Computed values

HSE06 hybrid DFT predicts that Ag₂BiF₅ (Pnma) has a unit cell volume of 520.6 Å³ and a number of formula units Z of 4. DFT-LDA gives PdNiCuSn (Pmmm) a unit cell volume (4 atoms) of 54.54 Å³ and a volume per atom of 13.64 Å³. PET-OMat-S (machine-learned potential) gives CaCd₂Sb₂ (P-3m1) a unit cell volume of 147.6 Å³ and a number of formula units Z of 1. r2SCAN meta-GGA gives KN₃ (P2/m) a unit cell volume (Z = 1) of 67.88 Å³ and a volume per atom of 16.97 Å³. DFT (PBEsol) predicts that IrGa₂Al₆ (P-62m) has a unit cell volume (9 atoms) of 147.3 Å³. HSE06 hybrid DFT gives ZrRuIr₆ (P4/mmm) a unit cell volume (8 atoms) of 116.8 Å³. r2SCAN+D4 predicts that Ga5P4Sb (Imm2) has a unit cell volume of 429.7 Å³ and a number of formula units Z of 2. rev-vdW-DF2 predicts that KBiO₂ (Pm) has a unit cell volume of 76.16 Å³, a number of formula units Z of 1 and a volume per atom of 19.04 Å³. r2SCAN+D3(BJ) gives SrHgGeSe4 (Ama2) a unit cell volume of 779.6 Å³ and a number of formula units Z of 4. MACE-MPA-0 (machine-learned potential) predicts that CrCo (Pm-3m) has a unit cell volume of 23.43 Å³ and a number of atoms in the cell of 2. HSE06 hybrid DFT gives In₆NP₄As (R3) a unit cell volume (hexagonal axes, 36 atoms) of 863.5 Å³ and a volume per atom of 23.99 Å³. HSE06 hybrid DFT gives Ra₂Sn (Pnma) a unit cell volume of 584.0 Å³ and a number of atoms in the cell of 12. vdW-DF predicts that RhCo (P-6m2) has a unit cell volume (2 atoms) of 26.95 Å³. SOGGA gives La₂PtGa₁₀ (I4/mmm) a unit cell volume (Z = 2) of 491.1 Å³. r2SCAN meta-GGA gives Ga₂S₂Te (I4₁md) a unit cell volume of 519.6 Å³, a number of formula units Z of 4 and a volume per atom of 25.98 Å³. DFT (PBEsol) gives Ni₆PdCo (P4/mmm) a unit cell volume of 87.75 Å³ and a number of atoms in the cell of 8. DFT (PBE) predicts that HfPtSn (F-43m) has a unit cell volume (12 atoms) of 259.3 Å³. PET-MAD-S 1.6 (machine-learned potential) predicts that In₃P₂As (C222₁) has a unit cell volume of 638.2 Å³ and a number of formula units Z of 4. r2SCAN meta-GGA predicts that AgCuAuI₂Br₂ (Ama2) has a unit cell volume of 868.7 Å³ and a number of atoms in the cell of 28. DFT (PBEsol) gives MoCo2Au2 (P-3m1) a unit cell volume (5 atoms) of 71.11 Å³. r2SCAN meta-GGA gives TiO2 (Cm) a unit cell volume of 488.5 Å³ and a number of formula units Z of 14. r2SCAN meta-GGA gives Sr₂Ni₃O₅ (Cmmm) a unit cell volume (Z = 2) of 258.0 Å³. r2SCAN meta-GGA predicts that BiOF (Pbcm) has a unit cell volume (Z = 4) of 176.9 Å³. r2SCAN+D4 predicts that GaAs has a unit cell volume of 179.7 Å³ and a number of atoms in the cell of 8. SevenNet-0 (machine-learned potential) gives NaOsF6 (C2) a unit cell volume of 254.2 Å³, a number of atoms in the cell of 16 and a volume per atom of 15.89 Å³. r2SCAN+rVV10 gives Na₄Zn₄BiP₃ (Amm2) a unit cell volume (Z = 2) of 480.5 Å³. r2SCAN meta-GGA predicts that Ru₃P₂ (P-3) has a unit cell volume (Z = 3) of 207.3 Å³. PET-OMat-S (machine-learned potential) gives Ga₃PAsSb (P3m1) a unit cell volume (6 atoms) of 148.9 Å³. r2SCAN+D3(BJ) gives Zr₃S₅Te (P31m) a unit cell volume of 222.6 Å³, a number of formula units Z of 1 and a volume per atom of 24.74 Å³. r2SCAN meta-GGA predicts that Hf4C2SiSn (P-6m2) has a unit cell volume of 131.0 Å³ and a number of formula units Z of 1. PBE+U gives Rb₂K₄Ni₂O₅ (P4₂/mnm) a unit cell volume (Z = 2) of 539.0 Å³ and a volume per atom of 20.73 Å³. r2SCAN+D3(BJ) gives BaO₃ (Aea2) a unit cell volume of 264.8 Å³, a number of atoms in the cell of 16 and a volume per atom of 16.55 Å³.